r2SCAN run on Nb5ZnSb2 in I4/mcm finished: E_above_hull = 48 meV atom⁻¹, cohesion energy = 5.13 eV atom⁻¹, N(EF) = 0.62 per eV per atom, Sommerfeld parameter γ from the bare DOS at EF = 11.68 mJ/(mol K²), calculated density = 8.83 g/cm^3, E_form (SOC) = -0.292 eV atom⁻¹
r2SCAN run on YMnRhGe2 in I-4m2, tetragonal finished: E_above_hull = 0.0 meV atom⁻¹, cohesion energy = 4.92 eV atom⁻¹, N(EF) = 0.35 per eV per atom, Sommerfeld parameter γ from the bare DOS at EF = 4.15 mJ/(mol K²), calculated density = 7.43 g/cm^3
r2SCAN run on Ta2W3 in P4/mmm, tetragonal finished: E_above_hull = 16 meV atom⁻¹, cohesion energy = 8.06 eV atom⁻¹, N(EF) = 0.52 per eV per atom, Sommerfeld parameter γ from the bare DOS at EF = 6.15 mJ/(mol K²), calculated density = 18.29 g/cm^3, E_form (SOC) = -0.099 eV atom⁻¹; vs expt.: Ta0.40W0.60 (alloy, A2 (bcc), Im-3m): Sommerfeld coefficient 1.63 mJ/(mol K²) (low-temperature calorimetry)
r2SCAN run on Sc3PtAl3Sn2 in P-62m finished: E_above_hull = 27 meV atom⁻¹, cohesion energy = 4.69 eV atom⁻¹, N(EF) = 0.53 per eV per atom, Sommerfeld parameter γ from the bare DOS at EF = 11.25 mJ/(mol K²), calculated density = 6.11 g/cm^3, E_form (SOC) = -0.790 eV atom⁻¹
r2SCAN run on TaRhPt4 in C2/m, monoclinic finished: E_above_hull = 43 meV atom⁻¹, cohesion energy = 6.54 eV atom⁻¹, N(EF) = 0.78 per eV per atom, Sommerfeld parameter γ from the bare DOS at EF = 11.04 mJ/(mol K²), calculated density = 19.32 g/cm^3, E_form (SOC) = -0.512 eV atom⁻¹
r²SCAN+rVV10 run on KSrCu2Cl6 in P-1, triclinic finished: E_above_hull = 104 meV atom⁻¹, cohesion energy = 3.52 eV atom⁻¹, N(EF) = 0.93 per eV per atom, Sommerfeld parameter γ from the bare DOS at EF = 21.9 mJ/(mol K²), calculated density = 2.67 g/cm^3
r2SCAN run on BaMgAg in P-62m finished: E_above_hull = 23 meV atom⁻¹, cohesion energy = 2.40 eV atom⁻¹, N(EF) = 0.80 per eV per atom, Sommerfeld parameter γ from the bare DOS at EF = 5.61 mJ/(mol K²), calculated density = 4.78 g/cm^3
r2SCAN run on Ni2RhCu in Cm finished: E_above_hull = 44 meV atom⁻¹, cohesion energy = 4.62 eV atom⁻¹, N(EF) = 0.75 per eV per atom, Sommerfeld parameter γ from the bare DOS at EF = 7.04 mJ/(mol K²), calculated density = 10.06 g/cm^3